Computed values

## Sc4SbTe4 in No. 12
r2SCAN+rVV10 results
conventional cell volume: 495.4 Å³
number of formula units Z: 2
volume per atom: 27.52 Å³